chalcopyrite CuAlS2 (space group I-42d), interstitial Cu (Cu_{i}) diffusion, ion charge: 1, path: the easiest that leads in all three directions; r²SCAN on a learned potential's paths; activation energy for migration in all three dimensions: 0.24 eV
orthorhombic Ag5Al7 (space group Pmm2); r²SCAN; mean Ag Bader volume: 19.5 Å^3; mean Al Bader volume: 14.2 Å^3
monoclinic Ga3AsTeSe2 (space group Cm); r²SCAN+rVV10; average on-site IFC (Ga): 147 N/m; average on-site IFC (As): 177 N/m; average on-site IFC (Te): 129 N/m; average on-site IFC (Se): 120 N/m
rhombohedral ScInS2 (space group R-3m); r²SCAN; ∂Eg/∂p: -35.8 meV/GPa; calculated volumetric deformation potential of the energy gap: 1.87 eV; calculated derivative of the smallest direct gap with respect to ln V: 2.98 eV; B: 52.4 GPa